{"compound": "AsGa5InSb5", "space_group": "P2, no. 3", "system": "neutral As antisite on the Sb site (site 2 of 3), 24-atom cell, from the pure elements", "method": "GGA-PBEsol", "E_f [eV]": -0.17}
{"compound": "PdInSn2", "space_group": "P21/m", "method": "r²SCAN", "mean Bader charge on palladium atoms [e]": -0.73, "mean Bader charge on indium atoms [e]": 0.38, "mean Bader charge on tin atoms [e]": 0.17}
{"compound": "CuS8Ta4", "space_group": "P-1, no. 2", "method": "r2SCAN+rVV10", "V_zz(Cu) [×10²¹ V/m²]": -2.55, "asymmetry parameter η of the Cu EFG tensor": 0.21, "Cu quadrupolar coupling constant C_Q (absolute value) [MHz]": 13.6, "highest pure quadrupole resonance frequency of copper [MHz]": 6.84}
{"compound": "CrCs3F6", "space_group": "C2/m, no. 12", "method": "r2SCAN+U", "spontaneous magnetization [T]": 0.17}
{"compound": "Cl8GeMn3", "space_group": "R-3m, no. 166", "method": "r2SCAN+U+rVV10", "net magnetic moment μ [μ_B/atom]": 0.00}
{"compound": "Mn2Ti", "space_group": "P63/mmc, no. 194", "method": "r²SCAN", "plasma frequency [eV]": 2.03, "√⟨v_F²⟩ [×10⁵ m/s]": 1.96, "ρ·λ [×10⁻¹⁶ Ω m²]": 25.4, "plasma frequency along the direction where it is lowest [eV]": 1.54, "maximum plasma energy ħω_p [eV]": 2.75, "product of resistivity and electron mean free path along the most favourable axis [×10⁻¹⁶ Ω m²]": 14.1}
{"compound": "Ga4Pt3Sr", "space_group": "P4/mmm, no. 123", "method": "r²SCAN", "elastic modulus c11 [GPa]": 147, "elastic modulus c12 [GPa]": 73.8, "elastic modulus c13 [GPa]": 102, "elastic modulus c33 [GPa]": 144, "elastic modulus c44 [GPa]": 29.4, "elastic modulus c66 [GPa]": 14.5}
{"compound": "GaSe3Th4", "space_group": "Pm-3m, no. 221", "method": "r2SCAN+rVV10", "first-neighbor distance r(Ga–Th) [angstrom]": 2.98, "first-neighbor distance r(Th–Se) [angstrom]": 2.98}
{"compound": "LuN (100) deposited on InP (110)", "method": "r2SCAN+rVV10", "work of separation W_sep [J/m²]": 0.666, "minimum interfacial distance [angstrom]": 2.37, "dipole-induced potential shift at the interface [eV]": -1.34}
{"compound": "BiO6PZn2", "space_group": "Pnma, no. 62", "method": "r²SCAN", "elastic modulus c11 [GPa]": 137, "elastic modulus c12 [GPa]": 57.2, "elastic modulus c13 [GPa]": 78.9, "elastic modulus c22 [GPa]": 277, "elastic modulus c23 [GPa]": 81.5, "elastic modulus c33 [GPa]": 205}
{"compound": "Li2S3Si", "space_group": "Cc, no. 9", "method": "GGA-PBEsol", "static dielectric constant": 7.1}
{"compound": "ScGe (111) deposited on GaSe (0001) [P63/mmc]", "method": "r2SCAN+rVV10", "remark": "this method failed a lab check: work of separation", "work of separation W_sep [J/m²]": 0.40}
{"compound": "Al2O8Sr3Zr", "space_group": "P-3m1, no. 164", "method": "r2SCAN shifted to the HSE06 gap", "long-wavelength limit of the optical refractive index n_∞": 1.82, "high-frequency relative permittivity": 3.32, "index of refraction n for 589 nm light": 1.85, "long-wavelength Δn": 0.044, "589 nm birefringence": 0.045, "V-number": 42}
{"compound": "Cl6HoNa3", "space_group": "P21/c, no. 14", "method": "r2SCAN+rVV10", "highest lattice vibrational frequency [1/cm]": 301, "highest LO phonon frequency at Γ [1/cm]": 301, "phonon band centre [1/cm]": 144, "Debye characteristic temperature from the first moment of the phonon spectrum [K]": 277, "largest phonon DOS gap [1/cm]": 0, "ZPVE [meV per atom]": 26.8}
{"compound": "FrK4Cl5", "space_group": "Immm", "method": "r2SCAN+rVV10", "formation energy relative to the convex hull [meV per atom]": 37, "ρ [g/cm^3]": 2.77, "heat of formation with spin-orbit effects included [eV atom⁻¹]": -2.247}
{"compound": "C24H30N4NiO2", "space_group": "P-1, no. 2", "method": "r2SCAN+rVV10", "m_h at 17° to [100] [m_e]": 12, "hole effective mass m_h* at 19° from the b* axis [m_e]": 39}
{"compound": "AsGaMg2N4", "space_group": "Pmn21, no. 31", "system": "temperature: 500", "method": "HSE", "lattice part of the thermal conductivity parallel to c at 500 K (Boltzmann transport theory, HSE06 hybrid DFT) [W/mK]": 35.34}
{"compound": "Ag6Al5", "space_group": "P-1", "method": "r²SCAN", "unscreened Drude ħω_p [eV]": 6.10, "smallest principal value of unscreened ħω_p [eV]": 5.26, "lowest volume plasmon energy E_p [eV]": 11.44, "−ε_1/ε_2 at 633 nm": 0.97, "fraction of incident sunlight absorbed by an opaque specimen [%]": 23, "luminous transmittance of a 10 nm thick film [%]": 21}
{"compound": "Al3C3Sc", "space_group": "P63/mmc, no. 194", "method": "r²SCAN", "remark": "without LO-TO splitting", "highest optical phonon frequency at Γ [1/cm]": 830}
{"compound": "CeCl6KTl2", "space_group": "P21/c, no. 14", "method": "HSE", "calculated band gap [eV]": 4.67}
{"compound": "OP2S2", "space_group": "Cmc21, no. 36", "system": "on the lattice of As2OS2", "method": "r2SCAN+D3(BJ)", "remark": "without LO-TO splitting", "highest optical phonon frequency at Γ [1/cm]": 1161}
{"compound": "HNaSZn", "space_group": "R-3m, no. 166", "system": "on the lattice of NaZnSeH", "method": "r²SCAN", "lowest optical-branch frequency at the BZ center (negative for an imaginary mode) [1/cm]": 53.66, "ε_∞ (isotropic average)": 4.090, "n_∞ (orientational average)": 2.022, "optical anisotropy Δn (n_e − n_o)": -0.213}
{"compound": "Cr5S8", "space_group": "C2/m, no. 12", "system": "(1 1 -1) facet, S termination above S and Cr", "method": "r²SCAN", "m_loc of the uppermost Cr sites [μ_B]": 2.53}
{"compound": "B4InN5", "space_group": "Imm2, no. 44", "method": "PET-MAD-S 1.6 (machine-learned potential)", "lowest optical-branch frequency at the BZ center (negative for an imaginary mode) [1/cm]": 157.6}
{"compound": "As3SeY4", "space_group": "I4/mmm, no. 139", "method": "r2SCAN+rVV10", "crystal elongation from the Wulff construction": 1.04, "degree of flatness of the equilibrium particle shape": 1, "Wulff-averaged surface energy [J/m²]": 0.868, "formation energy ΔE_f for a 5 nm crystallite [eV atom⁻¹]": -1.750, "Wulff shape sphericity Ψ": 0.81}
{"compound": "Cu2Ni5W", "space_group": "I4/mmm, no. 139", "method": "r²SCAN", "V_zz(W) [×10²¹ V/m²]": -2.37, "asymmetry parameter η of the W EFG tensor": 0.00, "V_zz(Cu) [×10²¹ V/m²]": -0.02}
{"compound": "SrC2O2N2", "space_group": "R3c", "method": "r²SCAN", "hole effective mass along c [m_e]": 1.5}
{"compound": "Br8Ca3K2", "space_group": "C2/m, no. 12", "method": "r2SCAN+rVV10", "average Bader volume of K [Å³]": 22.0, "average Bader volume of Ca [Å³]": 13.7, "average Bader volume of Br [Å³]": 43.3}
{"compound": "GeSn3Te4", "space_group": "R3m, no. 160", "method": "r2SCAN+rVV10", "percent expansion of the a axis for 1% volume expansion": 0.22, "percentage lattice strain Δc/c at 1% volume dilatation": 0.56}
{"compound": "Fe2MgO6Sn", "space_group": "R3, no. 146", "method": "HSE", "calculated smallest valence-to-conduction band separation at the same k-point [eV]": 3.82, "calculated SOC-corrected band gap [eV]": 3.76}
{"compound": "CuFeLi2O4", "space_group": "P2/m, no. 10", "method": "r2SCAN+U", "electron effective mass [m_e]": 1.60}
{"compound": "C2ReW", "space_group": "Imm2, no. 44", "method": "the RPA on the bulk modulus (on r2SCAN's orbitals)", "B_0 (RPA) [GPa]": 411}